According to DFT-r2SCAN, orthorhombic La2Ag3Zn in Pmm2, no. 25 has a colour CIELAB (L*) of 84, a colour CIELAB (a*) of 4, a colour CIELAB (b*) of 9 and a colour CIELAB (C*) of 10.